HgK2Te2 (010) (C2/m) (10.6 Å film) was studied in DFT-LDA, where its surface electron affinity equals 3.35 eV.